DFT results

Calculations on Na2Cr2TiS6 in C2/m with DFT-r2SCAN yield a √⟨u²⟩ per Cartesian component for Na at 298 K of 0.135 Å, a √⟨u²⟩ per Cartesian component for Cr at 298 K of 0.086 Å, a √⟨u²⟩ per Cartesian component for Ti at 298 K of 0.109 Å and a √⟨u²⟩ per Cartesian component for S at 298 K of 0.091 Å.
With DFT-r2SCAN, we obtain for Cu6MnTaSe8 in F-43m a √⟨u²⟩ per Cartesian component for Cu at 298 K of 0.125 Å, a √⟨u²⟩ per Cartesian component for Mn at 298 K of 0.101 Å, a √⟨u²⟩ per Cartesian component for Ta at 298 K of 0.085 Å and a √⟨u²⟩ per Cartesian component for Se at 298 K of 0.107 Å.
Calculations on Ba3CaIr2O9 in C2/c with DFT-r2SCAN yield a √⟨u²⟩ per Cartesian component for Ba at 298 K of 0.100 Å, a √⟨u²⟩ per Cartesian component for Ca at 298 K of 0.072 Å, a √⟨u²⟩ per Cartesian component for Ir at 298 K of 0.065 Å and a √⟨u²⟩ per Cartesian component for O at 298 K of 0.106 Å.
Calculations on CrSiTe3 in R-3 with r²SCAN+rVV10 yield a √⟨u²⟩ per Cartesian component for Cr at 298 K of 0.100 Å, a √⟨u²⟩ per Cartesian component for Si at 298 K of 0.106 Å and a √⟨u²⟩ per Cartesian component for Te at 298 K of 0.104 Å.
With DFT-r2SCAN, we obtain for LaInO3 in P6_3cm a √⟨u²⟩ per Cartesian component for La at 298 K of 0.072 Å, a √⟨u²⟩ per Cartesian component for In at 298 K of 0.070 Å and a √⟨u²⟩ per Cartesian component for O at 298 K of 0.084 Å.
With r²SCAN+rVV10, we obtain for SrHgGeSe4 in Ama2 a √⟨u²⟩ per Cartesian component for Sr at 298 K of 0.129 Å, a √⟨u²⟩ per Cartesian component for Hg at 298 K of 0.211 Å, a √⟨u²⟩ per Cartesian component for Ge at 298 K of 0.107 Å and a √⟨u²⟩ per Cartesian component for Se at 298 K of 0.120 Å.
With r²SCAN+rVV10, we obtain for Ca4P2Te in I-42d a √⟨u²⟩ per Cartesian component for Ca at 298 K of 0.105 Å, a √⟨u²⟩ per Cartesian component for P at 298 K of 0.098 Å and a √⟨u²⟩ per Cartesian component for Te at 298 K of 0.093 Å.
Calculations on BaCaCo2F8 in P-1 with r²SCAN+U yield a √⟨u²⟩ per Cartesian component for Ba at 298 K of 0.112 Å, a √⟨u²⟩ per Cartesian component for Ca at 298 K of 0.095 Å, a √⟨u²⟩ per Cartesian component for Co at 298 K of 0.101 Å and a √⟨u²⟩ per Cartesian component for F at 298 K of 0.126 Å.
Calculations on YAl2Ge2 in P-3m1 with DFT-r2SCAN yield a √⟨u²⟩ per Cartesian component for Y at 298 K of 0.086 Å, a √⟨u²⟩ per Cartesian component for Al at 298 K of 0.093 Å and a √⟨u²⟩ per Cartesian component for Ge at 298 K of 0.084 Å.
With r²SCAN+U, we obtain for CoNbO4 in C2/m a √⟨u²⟩ per Cartesian component for Co at 298 K of 0.053 Å, a √⟨u²⟩ per Cartesian component for Nb at 298 K of 0.053 Å and a √⟨u²⟩ per Cartesian component for O at 298 K of 0.074 Å.
With r²SCAN+U, we obtain for La2CoHfO6 in P2_1/c a √⟨u²⟩ per Cartesian component for La at 298 K of 0.075 Å, a √⟨u²⟩ per Cartesian component for Co at 298 K of 0.069 Å, a √⟨u²⟩ per Cartesian component for Hf at 298 K of 0.061 Å and a √⟨u²⟩ per Cartesian component for O at 298 K of 0.086 Å.
Calculations on MnSeO4 in Pnma with r²SCAN+U yield a √⟨u²⟩ per Cartesian component for Mn at 298 K of 0.107 Å, a √⟨u²⟩ per Cartesian component for Se at 298 K of 0.083 Å and a √⟨u²⟩ per Cartesian component for O at 298 K of 0.112 Å.
Calculations on FeB-type ZrGe with DFT-r2SCAN yield a √⟨u²⟩ per Cartesian component for Zr at 298 K of 0.065 Å and a √⟨u²⟩ per Cartesian component for Ge at 298 K of 0.069 Å.
With DFT-r2SCAN, we obtain for CaCuMg14O16 in Pmmm a √⟨u²⟩ per Cartesian component for Ca at 298 K of 0.058 Å, a √⟨u²⟩ per Cartesian component for Cu at 298 K of 0.065 Å, a √⟨u²⟩ per Cartesian component for Mg at 298 K of 0.066 Å and a √⟨u²⟩ per Cartesian component for O at 298 K of 0.067 Å.
With DFT-r2SCAN, we obtain for MnNiP in P-62m a √⟨u²⟩ per Cartesian component for Mn at 298 K of 0.076 Å, a √⟨u²⟩ per Cartesian component for Ni at 298 K of 0.071 Å and a √⟨u²⟩ per Cartesian component for P at 298 K of 0.068 Å.
With r²SCAN+U, we obtain for YTiO3 in Cc a √⟨u²⟩ per Cartesian component for Y at 298 K of 0.064 Å, a √⟨u²⟩ per Cartesian component for Ti at 298 K of 0.069 Å and a √⟨u²⟩ per Cartesian component for O at 298 K of 0.075 Å.
Calculations on Y2CoPdO6 in P2_1/c with r²SCAN+U yield a √⟨u²⟩ per Cartesian component for Y at 298 K of 0.070 Å, a √⟨u²⟩ per Cartesian component for Co at 298 K of 0.066 Å, a √⟨u²⟩ per Cartesian component for Pd at 298 K of 0.054 Å and a √⟨u²⟩ per Cartesian component for O at 298 K of 0.079 Å.
With r²SCAN+U+rVV10, we obtain for CaMn3Cl8 in R-3m a √⟨u²⟩ per Cartesian component for Ca at 298 K of 0.153 Å, a √⟨u²⟩ per Cartesian component for Mn at 298 K of 0.135 Å and a √⟨u²⟩ per Cartesian component for Cl at 298 K of 0.134 Å.
Calculations on Mg30NiVO32 in P4/mmm with r²SCAN+U yield a √⟨u²⟩ per Cartesian component for Mg at 298 K of 0.063 Å, a √⟨u²⟩ per Cartesian component for Ni at 298 K of 0.058 Å, a √⟨u²⟩ per Cartesian component for V at 298 K of 0.053 Å and a √⟨u²⟩ per Cartesian component for O at 298 K of 0.063 Å.
With DFT-r2SCAN, we obtain for ordered Ge0.5Si0.5 in P-6m2 a √⟨u²⟩ per Cartesian component for Ge at 298 K of 0.079 Å and a √⟨u²⟩ per Cartesian component for Si at 298 K of 0.079 Å.
With DFT-r2SCAN, we obtain for double perovskite Ba2ZnWO6 a √⟨u²⟩ per Cartesian component for Ba at 298 K of 0.078 Å, a √⟨u²⟩ per Cartesian component for Zn at 298 K of 0.082 Å, a √⟨u²⟩ per Cartesian component for W at 298 K of 0.057 Å and a √⟨u²⟩ per Cartesian component for O at 298 K of 0.085 Å.
With DFT-r2SCAN, we obtain for Ag5MgSbO6 in P-31c a √⟨u²⟩ per Cartesian component for Ag at 298 K of 0.111 Å, a √⟨u²⟩ per Cartesian component for Mg at 298 K of 0.085 Å, a √⟨u²⟩ per Cartesian component for Sb at 298 K of 0.069 Å and a √⟨u²⟩ per Cartesian component for O at 298 K of 0.090 Å.
With DFT-r2SCAN, we obtain for BaSrMgSi2O7 in P2_1 a √⟨u²⟩ per Cartesian component for Ba at 298 K of 0.086 Å, a √⟨u²⟩ per Cartesian component for Sr at 298 K of 0.087 Å, a √⟨u²⟩ per Cartesian component for Mg at 298 K of 0.079 Å, a √⟨u²⟩ per Cartesian component for Si at 298 K of 0.071 Å and a √⟨u²⟩ per Cartesian component for O at 298 K of 0.094 Å.
With r²SCAN+rVV10, we obtain for Zn4(P2S6)3 in C2/m a √⟨u²⟩ per Cartesian component for Zn at 298 K of 0.136 Å, a √⟨u²⟩ per Cartesian component for P at 298 K of 0.119 Å and a √⟨u²⟩ per Cartesian component for S at 298 K of 0.141 Å.
Calculations on ErRhSi in Pnma with DFT-r2SCAN yield a √⟨u²⟩ per Cartesian component for Er at 298 K of 0.074 Å, a √⟨u²⟩ per Cartesian component for Rh at 298 K of 0.071 Å and a √⟨u²⟩ per Cartesian component for Si at 298 K of 0.076 Å.
With DFT-r2SCAN, we obtain for CaLa2S4 in I-42d a √⟨u²⟩ per Cartesian component for Ca at 298 K of 0.111 Å, a √⟨u²⟩ per Cartesian component for La at 298 K of 0.085 Å and a √⟨u²⟩ per Cartesian component for S at 298 K of 0.093 Å.
With DFT-r2SCAN, we obtain for KNdW2O8 in C2/m a √⟨u²⟩ per Cartesian component for K at 298 K of 0.119 Å, a √⟨u²⟩ per Cartesian component for Nd at 298 K of 0.071 Å, a √⟨u²⟩ per Cartesian component for W at 298 K of 0.066 Å and a √⟨u²⟩ per Cartesian component for O at 298 K of 0.091 Å.
With DFT-r2SCAN, we obtain for La4CuO7 in C2/m a √⟨u²⟩ per Cartesian component for La at 298 K of 0.071 Å, a √⟨u²⟩ per Cartesian component for Cu at 298 K of 0.073 Å and a √⟨u²⟩ per Cartesian component for O at 298 K of 0.092 Å.
With r²SCAN+U, we obtain for CoP2O6 in C2/c a √⟨u²⟩ per Cartesian component for Co at 298 K of 0.080 Å, a √⟨u²⟩ per Cartesian component for P at 298 K of 0.076 Å and a √⟨u²⟩ per Cartesian component for O at 298 K of 0.108 Å.
With r²SCAN+rVV10, we obtain for H in Pa-3 (remark: At 298 K the displacement of H is too large for harmonic theory to hold) a √⟨u²⟩ per Cartesian component for H at 298 K of 0.604 Å.
Calculations on RhSF in P3m1 with r²SCAN+rVV10 yield a √⟨u²⟩ per Cartesian component for Rh at 298 K of 0.083 Å, a √⟨u²⟩ per Cartesian component for S at 298 K of 0.087 Å and a √⟨u²⟩ per Cartesian component for F at 298 K of 0.107 Å.
Calculations on YCu3S3 in R-3 with DFT-r2SCAN yield a √⟨u²⟩ per Cartesian component for Y at 298 K of 0.083 Å, a √⟨u²⟩ per Cartesian component for Cu at 298 K of 0.124 Å and a √⟨u²⟩ per Cartesian component for S at 298 K of 0.089 Å.